DFT results

Ti₂MnCo₃ (space group P3̄m1) by r²SCAN => volume of the unit cell (12 atoms) 153.6 Å³, volume per atom 12.80 Å³
Cr₃ZnB (space group I4/mmm) by r²SCAN => unit cell volume 235.6 Å³, number of atoms in the cell 20